Simulation summary

According to r2SCAN, Co5Rh16Ge7 (P4/mmm) has a bulk elastic modulus of 208 GPa.